First-principles data

[r2SCAN, harmonic] CTa [P63/mmc]: upper bound of the lowest-frequency phonon gap divided by its lower bound (r²SCAN calculation, 1 without a gap) = 2.64, zero-point vibrational energy (ZPVE) from the r2SCAN meta-GGA = 70.3 meV atom⁻¹, r²SCAN-calculated S_vib at 298 K = 41.6 J/(mol K); vs experiment: CTa (Fm-3m): standard entropy 10.1 cal/(mol K) (298 K)
[r2SCAN, harmonic] BTa [I41/amd]: upper bound of the lowest-frequency phonon gap divided by its lower bound (r²SCAN calculation, 1 without a gap) = 2.18, zero-point vibrational energy (ZPVE) from the r2SCAN meta-GGA = 68.9 meV atom⁻¹, r²SCAN-calculated S_vib at 298 K = 37.4 J/(mol K)
[r2SCAN, harmonic] CoSiTa [Pnma]: upper bound of the lowest-frequency phonon gap divided by its lower bound (r²SCAN calculation, 1 without a gap) = 1.06, zero-point vibrational energy (ZPVE) from the r2SCAN meta-GGA = 48.5 meV atom⁻¹, r²SCAN-calculated S_vib at 298 K = 72.9 J/(mol K)